First-principles data

With r2SCAN+U, we obtain for MnAgO3 (P-1, no. 2) an energy above hull of 45 meV/atom, a states at Fermi level of 0.06 per eV per atom, an unenhanced Sommerfeld coefficient of 0.75 mJ/(mol K²) and a density of 6.23 g/cm³.
With r²SCAN, we obtain for AuTiZr2O (P4/mmm, no. 123) an energy above hull of 45 meV/atom, a cohesive energy of 5.86 eV/atom, a states at Fermi level of 0.48 per eV per atom, an unenhanced Sommerfeld coefficient of 5.65 mJ/(mol K²), a density of 9.02 g/cm³ and a formation energy with spin-orbit coupling of -1.418 eV/atom.
Calculations on Ni2Ru5Si2Ge2 (P3m1, no. 156) with PBEsol+DMFT yield an electronic heat capacity coefficient γ of 24.79 mJ/(mol K²).
Calculations on amorphous 45.4La2O3–46.2SiO2–8.5Al2O3 (mol%) with r2SCAN+rVV10 (remark: a learned potential made the glass) yield a vibrational entropy at 300 K of 2.55 k_B per atom and a zero-point energy of 71.6 meV/atom.